With r²SCAN with spin–orbit coupling, we obtain for thallium(III) selenide (#15) (remark: The undoped crystal's own electrons and holes change the coefficient by 10 μV/K or more up to 10¹⁸ per cm³ at 600 K and up to 10¹⁹ at 900 K, and the second set's often at heavier doping and lower temperature too. Those values, of which some even have their sign reversed, hang on the gap, and on giving electrons and holes the same relaxation time. r2SCAN usually makes a gap too narrow. HSE06 gives these bands a gap of 0.97 eV) a undoped carriers of each sign (600 K) of 6.2e+16 per cm³ and a undoped carriers of each sign (900 K) of 1.7e+18 per cm³.

Calculations on Bi4Te3S3 (R3m) with HSE06 with spin–orbit coupling yield a undoped carriers of each sign (300 K) of 2e+18 per cm³, a undoped carriers of each sign (600 K) of 1.1e+19 per cm³ and a undoped carriers of each sign (900 K) of 2.7e+19 per cm³.

Calculations on beta-gallium telluride with r²SCAN with spin–orbit coupling (remark: The undoped crystal's own electrons and holes change the coefficient by 10 μV/K or more up to 10¹⁸ per cm³ at 600 K and up to 10¹⁹ at 900 K, and the second set's often at heavier doping and lower temperature too. Those values hang on the gap, and on giving electrons and holes the same relaxation time. r2SCAN usually makes a gap too narrow. HSE06 gives these bands a gap of 0.78 eV) yield a undoped carriers of each sign (300 K) of 1.4e+15 per cm³, a undoped carriers of each sign (600 K) of 3.2e+17 per cm³ and a undoped carriers of each sign (900 K) of 2.6e+18 per cm³.

Calculations on SnNb3S6 (#193) with HSE06 with spin–orbit coupling yield a undoped carriers of each sign (300 K) of 3e+21 per cm³, a undoped carriers of each sign (600 K) of 3e+21 per cm³ and a undoped carriers of each sign (900 K) of 3e+21 per cm³.

With r²SCAN with spin–orbit coupling, we obtain for Sr5P4 (#64) (remark: The undoped crystal's own electrons and holes change the coefficient by 10 μV/K or more up to 10¹⁸ per cm³ at 900 K, and the second set's often at heavier doping and lower temperature too. Those values hang on the gap, and on giving electrons and holes the same relaxation time. r2SCAN usually makes a gap too narrow. HSE06 gives these bands a gap of 1.49 eV) a undoped carriers of each sign (600 K) of 1.2e+16 per cm³ and a undoped carriers of each sign (900 K) of 6.2e+17 per cm³.

With r²SCAN with spin–orbit coupling, we obtain for Mg2Ir5B2As (#127) (remark: The undoped crystal's own electrons and holes change the coefficient by 10 μV/K or more up to 10²¹ per cm³ at 300 K, up to 10²¹ at 600 K and up to 10²¹ at 900 K, and the second set's often at heavier doping and lower temperature too. Those values, of which some even have their sign reversed, hang on the overlap, and on giving electrons and holes the same relaxation time. r2SCAN can close a real gap) a undoped carriers of each sign (300 K) of 2.8e+21 per cm³, a undoped carriers of each sign (600 K) of 2.9e+21 per cm³ and a undoped carriers of each sign (900 K) of 2.9e+21 per cm³.

With r²SCAN with spin–orbit coupling, we obtain for LaBiO4 (#14) (remark: The undoped crystal's own electrons and holes change the coefficient by 10 μV/K or more up to 10¹⁸ per cm³ at 900 K, and the second set's often at heavier doping and lower temperature too. Those values hang on the gap, and on giving electrons and holes the same relaxation time. r2SCAN usually makes a gap too narrow. HSE06 gives these bands a gap of 2.23 eV) a undoped carriers of each sign (900 K) of 6.5e+16 per cm³.

Calculations on Ba4SrTe5 (#166) with r²SCAN with spin–orbit coupling yield a undoped carriers of each sign (900 K) of 2.3e+15 per cm³.